r2SCAN+U predicts that CdRhPuO6 (cadmium rhodium plutonium oxide) (space group P-31c) has a Pu 5f PDOS per atom integrated over occupied states of 4.7, a centre of gravity of the occupied Pu 5f states with respect to the top of the valence band of -2.69 eV, an O 2p PDOS per atom integrated over occupied states of 4.6 and a centre of gravity of the occupied O 2p states with respect to the top of the valence band of -3.58 eV.
r2SCAN+rVV10 gives BaSr2Te3 (barium strontium telluride) (space group P-3m1) a Ba root mean square displacement (1D RMSD) at 0 K of 0.041 Å, a Sr root mean square displacement (1D RMSD) at 0 K of 0.046 Å and a Te root mean square displacement (1D RMSD) at 0 K of 0.041 Å.